Formula; Space group; Method; Theoretical band gap [eV]
CsRb2CrCl8; P2/m, no. 10; HSE06; 0.00